DFT results

* tetragonal Au₂MnSn in P4/mmm, No. 123: r²SCAN cell volume 75.48 Å³, number of atoms in the cell 4
* monoclinic SrWO₄ in P2₁/c, No. 14: r²SCAN conventional cell volume 376.6 Å³, number of formula units Z 4
* tetragonal Li₂TlNO₄ in I4̄2m, No. 121: r²SCAN+D3(BJ) volume of the unit cell (Z = 2) 181.6 Å³
* orthorhombic PtAg₅ in Cmmm, No. 65: r²SCAN cell volume (12 atoms) 202.0 Å³, volume per atom 16.84 Å³
* hexagonal K₄NaAuP₂ in P6₃/mmc, No. 194: r²SCAN+rVV10 conventional cell volume (16 atoms) 483.5 Å³
* rhombohedral MoTaCSi in R3m, No. 160: LDA volume of the unit cell (hexagonal axes) 157.7 Å³, number of formula units Z 3, volume per atom 13.14 Å³
* cubic ordered AlSb₀.₂₅As₀.₇₅ in P4̄3m, No. 215: HSEsol unit cell volume 192.0 Å³, number of atoms in the cell 8, volume per atom 24.00 Å³
* tetragonal Ti₄Pd in I4/mmm, No. 139: r²SCAN+SOC volume of the conventional unit cell (Z = 2) 164.7 Å³, volume per atom 16.47 Å³
* tetragonal Hf₂Al in I4/mcm, No. 140: r²SCAN volume of the conventional unit cell (12 atoms) 242.7 Å³
* tetragonal ScZr₂ZnN in P4/mmm, No. 123: HSE cell volume 85.58 Å³, number of formula units Z 1
* rhombohedral Y₂CS in R3m, No. 160: MS1 volume of the unit cell (hexagonal axes, Z = 3) 231.4 Å³, volume per atom 19.29 Å³
* tetragonal La₄BiTe₃ in I4/mmm, No. 139: r²SCAN+rVV10 conventional cell volume 550.2 Å³, number of formula units Z 2, volume per atom 34.39 Å³
* trigonal K₃NaTe₂O₈ in P3̄m1, No. 164: GGA-PBEsol unit cell volume 244.6 Å³, number of formula units Z 1, volume per atom 17.47 Å³
* trigonal HgPd₂Cu₃ in P3̄m1, No. 164: GGA-PBEsol volume of the unit cell (6 atoms) 82.49 Å³
* orthorhombic CoC₄N₂H₄Br₂ in Cmmm, No. 65: SCAN+rVV10 unit cell volume (Z = 2) 316.8 Å³
* cubic CoAg₃ in Pm3̄m, No. 221: HSE cell volume V (4 atoms) 66.62 Å³, volume per atom 16.65 Å³
* Cs2Cd4ZnSnSe8 in C2/c: r²SCAN+rVV10 conventional cell volume 3976 Å³, number of formula units Z 8, volume per atom 31.06 Å³
* Ga2AlTe3 in C2/m: r²SCAN+rVV10 volume of the conventional unit cell (24 atoms) 739.0 Å³
* monoclinic NbFePt₃ in C2/c, No. 15: r²SCAN unit-cell volume (Z = 4) 303.2 Å³
* cubic Ba₄Fe₆O₁₃ in I4̄3m, No. 217: r²SCAN+U volume of the conventional unit cell (46 atoms) 890.6 Å³
* orthorhombic Ag₂HgPbSe₂Te₂ in Fmm2, No. 42: r²SCAN conventional cell volume 1019 Å³, number of formula units Z 4
* orthorhombic Mg₂SnS₃ in Immm, No. 71: GGA-PBE unit cell volume 246.3 Å³, number of formula units Z 2, volume per atom 20.53 Å³
* NaCl-type LaTe: SevenNet-l3i5 (machine-learned potential) cell volume (Z = 4) 273.6 Å³, volume per atom 34.20 Å³
* tetragonal Mn₄FeIr₃ in I4/mmm, No. 139: r²SCAN unit cell volume 216.4 Å³, number of formula units Z 2, volume per atom 13.53 Å³
* Co4Al5Si3 in P-43m: r²SCAN unit cell volume 165.4 Å³, number of formula units Z 1
* LaCuAl2Ga in I4mm: rMS-RPBEl cell volume V 194.1 Å³, number of formula units Z 2
* rhombohedral Ba₂LaTaO₆ in R3̄, No. 148: PET-OMat-S (machine-learned potential) cell volume (hexagonal axes, Z = 3) 497.2 Å³
* rhombohedral Mg₂ZnCu₃ in R3̄m, No. 166: LDA unit cell volume (hexagonal axes) 247.0 Å³, number of atoms in the cell 18, volume per atom 13.72 Å³
* tetragonal NbFeN₂ in P4̄m2, No. 115: GGA-PBE (remark: doubtful) unit cell volume 45.46 Å³, number of atoms in the cell 4
* tetragonal YFe₂P₂ in I4/mmm, No. 139: GGA-PBEsol volume of the unit cell (Z = 2) 134.2 Å³, volume per atom 13.42 Å³
* SnGeSi2O8 in C2: SevenNet-l3i5+D3(BJ) (machine-learned potential) unit cell volume 353.9 Å³, number of atoms in the cell 24, volume per atom 14.75 Å³
* tetragonal Zn₂VSe₄ in I4̄, No. 82: GGA-PBEsol cell volume V 324.6 Å³, number of formula units Z 2